r2SCAN+D4 predicts that Bi2YO3Cl3 [P21/m] has a calculated density of 6.63 g/cm3 and an energy above the convex hull of competing phases of 3 meV atom⁻¹.
r2SCAN+rVV10 predicts that Th2Se3S [Pmn21] has a calculated density of 8.27 g/cm3 and a cohesive energy Ec of 6.11 eV/atom.